First-principles data

Ca(OH)Cl [P63mc]; r²SCAN; vibrational entropy (50 K) 6.8 J/(mol K); vibrational entropy (100 K) 25.2 J/(mol K); vibrational entropy (200 K) 60.8 J/(mol K); vibrational entropy (298 K) 88.4 J/(mol K); vibrational entropy (600 K) 145.6 J/(mol K); vibrational entropy (1000 K) 190.8 J/(mol K)
Ba2Pt2Sn [Immm]; r²SCAN; energy above hull 83 meV/atom; cohesive energy 4.59 eV/atom; states at Fermi level 0.52 per eV per atom; unenhanced Sommerfeld coefficient 6.15 mJ/(mol K²); density 9.43 g/cm³; formation energy with spin-orbit coupling -0.815 eV/atom
AuSc$_4$Se$_2$S [P2/m, #10]; r²SCAN; energy above hull 77 meV/atom; cohesive energy 5.05 eV/atom; states at Fermi level 0.58 per eV per atom; unenhanced Sommerfeld coefficient 11.04 mJ/(mol K²); density 5.83 g/cm³; formation energy with spin-orbit coupling -1.624 eV/atom
YB2C2 [I4/mcm]; GGA-PBEsol; lowest optical phonon at the zone centre (negative if imaginary) 162.7 cm⁻¹; mean linear thermal expansion coefficient at 300 K 6.089 10⁻⁶/K; mean Grüneisen parameter at 300 K 1.225; heat capacity at constant pressure at 300 K 72.20 J/(mol K); entropy at 298.15 K 61.60 J/(mol K)
CaMgCoGa$_2$ [P4/mmm, #123]; PBEsol+DMFT; electronic heat capacity coefficient γ 11.560 mJ/(mol K²)
TaNb12Pd3 [Pmmm]; r²SCAN; energy above hull 23 meV/atom; cohesive energy 6.22 eV/atom; states at Fermi level 1.05 per eV per atom; unenhanced Sommerfeld coefficient 39.4 mJ/(mol K²); density 9.52 g/cm³; formation energy with spin-orbit coupling -0.131 eV/atom
MnMo7 [P4/mmm], +1.6% biaxial strain in the (100) plane, other dimensions held; PBEsol+DMFT; electronic heat capacity coefficient γ 34.976 mJ/(mol K²)
TiWAs2 [Imm2]; r²SCAN; energy above hull 57 meV/atom; cohesive energy 5.11 eV/atom; states at Fermi level 0.09 per eV per atom; unenhanced Sommerfeld coefficient 0.88 mJ/(mol K²); density 9.67 g/cm³; formation energy with spin-orbit coupling -0.501 eV/atom
SrSnBi [Cmcm]; r2SCAN+rVV10; energy above hull 84 meV/atom; cohesive energy 3.25 eV/atom; states at Fermi level 0.32 per eV per atom; unenhanced Sommerfeld coefficient 2.28 mJ/(mol K²); density 6.72 g/cm³; formation energy with spin-orbit coupling -0.602 eV/atom
Mg$_2$Zn$_3$Ga [Fmmm, #69]; r²SCAN; energy above hull 59 meV/atom; cohesive energy 1.88 eV/atom; states at Fermi level 0.29 per eV per atom; unenhanced Sommerfeld coefficient 4.14 mJ/(mol K²); density 5.13 g/cm³
Ca$_2$TaWO$_6$ [R3, #146]; r2SCAN+U; vibrational entropy (50 K) 14 J/(mol K); vibrational entropy (100 K) 56 J/(mol K); vibrational entropy (200 K) 144 J/(mol K); vibrational entropy (298 K) 216 J/(mol K); vibrational entropy (600 K) 369 J/(mol K); vibrational entropy (1000 K) 491 J/(mol K)
Hf$_2$FePdCu$_2$Al$_2$ [P$\bar{4}$m2, #115]; r²SCAN; energy above hull 58 meV/atom; cohesive energy 5.00 eV/atom; states at Fermi level 0.49 per eV per atom; unenhanced Sommerfeld coefficient 9.20 mJ/(mol K²); density 9.68 g/cm³; formation energy with spin-orbit coupling -0.446 eV/atom